| formula | space group | method | cell volume V (Z = 1) [Å³] |
|---|---|---|---|
| La2TiVO6 | P4/mmm, no. 123 | MACE-MPA-0 (machine-learned potential) | 124.3 |